Calculated properties

We ran CHGNet 0.3.0 (machine-learned potential) on Ba<sub>2</sub>CuAu (P6<sub>3</sub>/mmc, no. 194) (+0.75% [1-100] uniaxial strain) and found that its min. optical phonon freq. at Γ (imag. as negative) is 11.30 cm-1.